DFT results

Al3Sc2La3O12 in Ia-3d, #230 was studied in HSE06, where its calculated least direct gap equals 5.36 eV, its calculated band gap with spin-orbit coupling equals 5.34 eV, its density equals 5.05 g/cm³ and its energy above competing phases equals 9 meV/atom.